Computed values

Crystal & Symmetry & Theory & Result \\
\hline
Mg$_{3}$S$_{2}$Te & P-3m1 & optB88-vdW & unit cell volume 252.1 Å³; number of formula units Z 2 \\
ZnGeAs2 & Pna21 & GGA-PBE & unit cell volume 376.0 Å³; number of atoms in the cell 16 \\
Mg$_{6}$Pd$_{2}$Cu & P-3m1 & EAM (force field) & unit cell volume 174.4 Å³; number of formula units Z 1; volume per atom 19.38 Å³ \\
okayamalite (Ca$_{2}$SiB$_{2}$O$_{7}$) & - & r²SCAN & unit cell volume 242.4 Å³; number of formula units Z 2 \\